Computed values

Cs2MgH4 (I4/mmm); G₀W₀@r2SCAN; theoretical difference between the direct and fundamental G0W0 band gaps without excitonic effects 0.25 eV
wurtzite-kesterite Cu2ZnGeS4; r2SCAN+rVV10; atomic volume 18.3 Å^3/atom
KInSn2S6 (P-31m); DFT (PBE); atomic volume 28.9 Å^3/atom
monoclinic Fe2NiPt2 (C2/m, monoclinic); r2SCAN meta-GGA; theoretical VBM–CBM gap 0.00 eV